Computed values

## Al2Co3Si3O12 garnet
HSEsol results
cell volume (Z = 8): 1464 Å³

## triclinic Ba4Fe3CrS8O32 [P1]
r2SCAN+U results
unit cell volume (48 atoms): 687.4 Å³

## orthorhombic Ga3P2As [Imm2]
DFT-LDA results
unit cell volume: 249.4 Å³
number of formula units Z: 2
volume per atom: 20.79 Å³

## orthorhombic TiSi [Cmmm]
GGA-PBE results
cell volume: 58.57 Å³
number of atoms in the cell: 4
volume per atom: 14.64 Å³

## hexagonal AlB2 [P6/mmm]
PET-OMat-S (machine-learned potential) results
cell volume V (Z = 1): 25.67 Å³

## Ti2Cr3Si [P63/mmc]
r²SCAN results
unit cell volume (Z = 2): 158.5 Å³

## tetragonal Nb2W2Ge3Si5 [P4mm]
vdW-DF3-opt1 results
unit cell volume: 175.7 Å³
number of atoms in the cell: 12
volume per atom: 14.64 Å³

## CdPtF6 [R-3]
r²SCAN results
conventional cell volume (hexagonal axes): 331.2 Å³
number of atoms in the cell: 24
volume per atom: 13.80 Å³